First-principles data

Ag2NbV2S6 (P-1) by r2SCAN → ⟨q_Bader⟩(Ag) 0.46 e, ⟨q_Bader⟩(Nb) 1.99 e, ⟨q_Bader⟩(V) 1.48 e, ⟨q_Bader⟩(S) -0.98 e
GaRu3NbTi (Amm2) by HSE06 → lowest zone-center optical phonon frequency (negative if imaginary) 136.0 cm-1
Ruddlesden–Popper Ti2Sr3O7 (I4/mmm), substitutional Al on the Ti site (AlTi) by r2SCAN with HSE06 band edges → number of singly occupied orbitals in the +1 charge state 0.00, number of singly occupied orbitals in the 0 charge state 1, number of singly occupied orbitals in the -1 charge state 0.00
TaAc2NaS6 (R-3) by r2SCAN+rVV10 → ab-plane effective electron mass 1.1 m0, electron m* (∥ c) 0.91 m0
Sc3SrAs3 (Cmcm) by r2SCAN → ρ 4.51 g cm⁻³, energy relative to competing phases 161 meV atom⁻¹, E_coh 4.47 eV/atom, total density of states (TDOS) at EF 0.60 per eV per atom
Li3ZrV2Se6 (C2/m) by r2SCAN → computed smallest direct band-gap energy Eg,dir 0.37 eV
CoCuLaBaO5 (P4mm) by r2SCAN → antiferromagnetic-to-paramagnetic transition temperature 435 K, mean-field transition temperature TMF 815 K, Weiss temperature θW -858 K, energy span of the magnon dispersion 453 meV, fastest spin-wave speed 59 km s⁻¹, minimum spin-wave velocity 6.4 km s⁻¹
B2 AlIr by r2SCAN → net spin moment 0.00 μB/atom
RbI(100) covered by GeS(001) by r2SCAN+rVV10 → separation work 0.19 J m-2, shortest interatomic distance across the interface 3.46 Å, interface dipole (ID) 0.29 eV
PtPd2Ni (P4/mmm) by r2SCAN → Im ε_inter at ħω = 0.5 eV 130, Im ε_inter at ħω = 0.75 eV 65, Im ε_inter at ħω = 1 eV 46, Im ε_inter at ħω = 1.25 eV 35, Im ε_inter at ħω = 1.5 eV 29, Im ε_inter at ħω = 2 eV 17
ordered CdS0.625Se0.125Te0.25 (Pmm2), substitutional Mn on the Cd site (MnCd) (site 1 of 6), 1 of 16 replaced by vdW-DF2 → computed E_LUMO − E_HOMO 0.074 eV
AlPdMg5 (P4/mmm), neutral Al vacancy defect (VAl), 56-atom supercell by HSEsol → near-Fermi-level density of states (DOS, window half-width ≈ 0.4 eV) 0.304 states/eV per atom